[r2SCAN+rVV10] HfB12 (110) on top of AlInAs2 (100) [zincblende (110)] (remark: this method failed a lab check: work of separation): work per unit area to separate the interface into two free surfaces = 2.10 J/m2